Computed values

r²SCAN+rVV10 with HSE06 band edges gives AlGaAs$_2$ (100) [zincblende (110)] deposited on hexagonal Si$_3$N$_4$ (10$\bar{1}$0) a VBM of AlGaAs$_2$ relative to Si$_3$N$_4$ of 0.86 eV and a CBM of AlGaAs$_2$ relative to Si$_3$N$_4$ of -3.18 eV. r²SCAN gives Al1 Ca2 Zn7 [P$\bar{4}$m2] a bulk modulus B of 64 GPa. Meep, on r²SCAN gives As2 Ni1 U1 [P4/nmm] a polarization extinction ratio (PER) of the wire grid at 365 nm of 29.7 dB and a wire grid polarizer transmission (365 nm) of 65 %. MACE-MPA-0 (machine-learned potential) predicts that Cr1 Mo2 N4 Ru1 [P$\bar{3}$m1] (remark: doubtful: the cell is unstable against strain in DFT) has a bulk modulus B of 334 GPa. r²SCAN gives Mg(HSO4)2 [P21/c] a C$_{11}$ of 71.7 GPa, a C$_{12}$ of 34.3 GPa, a C$_{13}$ of 11.0 GPa, a C$_{22}$ of 113 GPa, a C$_{23}$ of 30.0 GPa and a C$_{33}$ of 44.0 GPa. r²SCAN predicts that Ga1 Mg8 Rh2 [C2/m] (remark: metallic, and in good metals electrons carry most of the heat) has a K/G of 2.05, a longitudinal elastic wave velocity (v$_l$) of 5.09 km/s, a shear sound velocity of 2.77 km/s, an average elastic wave velocity v$_m$ of 3.09 km/s, a Debye characteristic temperature of 349 K and a minimal lattice thermal conductivity (k$_{min}$) of 0.85 W/m-K. r²SCAN gives Cu1 O4 Pt1 Rb2 [Amm2] a net magnetization of 0.00 μB per atom. r²SCAN gives a dilute Ca impurity in Zr$_3$AlC$_2$ MAX phase (remark: it replaces Al; with a chemical potential of -0.73 eV for the replaced atom) a heat of solution with respect to the pure elemental solute of 1.19 eV. r²SCAN predicts that Ag2 Ca8 Pd1 [C2/m] has a Drude plasma energy ħΩ_p of 3.23 eV, a v$_F$,rms of 3.87 ×10⁵ m/s, a product of resistivity and mean free path of 19.9 ×10⁻¹⁶ Ω m², a lowest free-carrier plasma energy of 3.09 eV, a highest plasma frequency ω$_p$ in any direction of 3.35 eV and a product of resistivity and electron mean free path along the most favourable axis of 18.9 ×10⁻¹⁶ Ω m². r²SCAN+rVV10 gives Bi4 Ca2 Mg1 Zn1 [I$\bar{4}$m2] a real part of the dielectric constant at a wavelength of 633 nm of 13 and an imaginary part of the dielectric function at 633 nm of 8.9. r²SCAN+U gives Cu1 F6 Ni1 Zn1 [P4$_2$nm] a band gap pressure coefficient of 1.9 meV/GPa, a calculated band gap volume deformation potential of -0.24 eV, a calculated dE_g^dir/d ln V of -0.29 eV, a volume dependence of the magnetic moment, ∂ln m/∂ln V of 0.05 and a hydrostatic bulk modulus of 125 GPa. r²SCAN predicts that Mg2Ir3Si [R-3m] has an average Bader charge of Mg of 1.65 e, an average Bader charge of Ir of -1.46 e and an average Bader charge of Si of 1.07 e. r²SCAN predicts that Co2 Gd2 Zn1 [Immm] has a calculated energy band gap of 0.00 eV. r²SCAN+rVV10 gives Sr4GeTeBr2 [P2/m] an effective mass of holes in the b direction of 0.26 m₀, a m*$_h$ (2° off [101]) of 6.0 m₀ and an effective hole mass m$_h$ parallel to [10$\bar{1}$] of 30 m₀. r²SCAN gives Ga1 I3 O9 [P6$_3$] (at 300 K) a phonon thermal conductivity along the a axis of 1.8 W/m-K, a κ$_{ph}$ ∥ b of 1.8 W/m-K and a κ$_L$,c of 1.8 W/m-K. PET-MAD, harmonic, on a structure that the potential relaxed and DFT didn't predicts that Ag1 As3 Ni3 [P2$_1$/m] has a lowest Γ-point optical phonon frequency from a machine-learned potential (negative if imaginary) of 16 cm⁻¹, a MLIP highest zone-center phonon frequency without the non-analytical correction of 297 cm⁻¹, a lowest cell-doubling zone-boundary phonon frequency (MLIP, imaginary modes shown as negative) of -8 cm⁻¹, a frequency of the most unstable phonon mode with a machine-learned interatomic potential (negative, or 0 if all modes are stable) of -8 cm⁻¹ and a highest phonon wavenumber calculated with a machine-learning force field of 297 cm⁻¹. PBEsol predicts that a neutral oxygen vacancy (site 3 of 3) in Ba1 Cu1 K2 N6 O12 [Fmmm] (44-atom cell) has a DOS within ~0.4 eV of E$_F$ of 0.099 states/eV per atom, a net spin magnetic moment per cell of 0.000 μ_B and a highest spin moment of any atom of 0.417 μ_B. r²SCAN+rVV10 predicts that hexagonal MoS$_2$ (0001)/AlWO$_4$ (20$\bar{1}$) has a work of separation (WoS) of 0.32 J m⁻², a smallest cross-interface atomic separation of 2.96 angstrom and an interfacial dipole energy of -0.13 eV. LDA gives Ag1 Al4 Cu4 Rh1 [P4/m] a ΔH$_f$ of -0.40 eV/atom. r²SCAN predicts that Al2 O6 Si1 Zn1 [C2/c] has a √⟨u_a²⟩ of Si at 298 K of 0.065 angstrom, an rms vibrational amplitude of Si in the b direction at 298 K of 0.078 angstrom, a r.m.s. amplitude of thermal vibration of Si along the c-axis at T = 298 K of 0.082 angstrom, a √⟨u_a²⟩ of O at 298 K of 0.091 angstrom, an rms vibrational amplitude of O in the b direction at 298 K of 0.113 angstrom and a r.m.s. amplitude of thermal vibration of O along the c-axis at T = 298 K of 0.102 angstrom. r²SCAN gives Cu1 Ge2 Sr1 [Cmcm] a Cu NQCC (absolute value) of 9.01 MHz and a highest Cu NQR frequency of 5.08 MHz. SCAN predicts that In1 Ti3 [P4/mmm] (remark: doubtful: it includes the strain energy of another functional's geometry) has a ΔH$_f$ of -0.17 eV/atom. r²SCAN + spin-orbit coupling gives conduction-band electrons in Ni1 Se5 Ta2 [Cmcm] (remark: The undoped crystal's own electrons and holes change the coefficient by 10 μV/K or more up to 10²⁰ per cm³ at 300 K, up to 10²¹ at 600 K and up to 10²¹ at 900 K, and the second set's often at heavier doping and lower temperature too. Those values hang on the overlap, and on giving electrons and holes the same relaxation time. r2SCAN can close a real gap) a Seebeck coefficient at 900 K and a carrier concentration of 1e+18 cm⁻³ of -27 uV/K, a Seebeck coefficient at 900 K and a carrier concentration of 1e+19 cm⁻³ of -28 uV/K, a Seebeck coefficient at 900 K and a carrier concentration of 1e+20 cm⁻³ of -34 uV/K and a Seebeck coefficient at 900 K and a carrier concentration of 1e+21 cm⁻³ of -68 uV/K. r²SCAN+rVV10 predicts that ordered AgTe$_{0.5}$Se$_{0.5}$ [P1] has a shortest Ag–Se distance of 2.60 angstrom and a shortest Ag–Te distance of 2.76 angstrom.